{"compound": "Al₂CuSe₃S", "space_group": "P1, triclinic", "method": "r²SCAN", "incompressibility [GPa]": 40}
{"compound": "cubic RbF (100) grown on cubic CaS (100)", "method": "r²SCAN+rVV10", "work of interfacial separation [J/m2]": 0.644, "shortest distance across the interface [Å]": 2.56, "dipole potential step across the interface [eV]": -2.70}
{"compound": "tetragonal Sn (100) grown on hexagonal K₃As (0001)", "method": "r²SCAN+rVV10", "remark": "this method failed a lab check: work of separation", "work of interfacial separation [J/m2]": 0.796}
{"compound": "In₂CaS₄", "space_group": "Cmcm, orthorhombic", "method": "r²SCAN", "energy separation between the two highest valence bands [eV]": 0.00}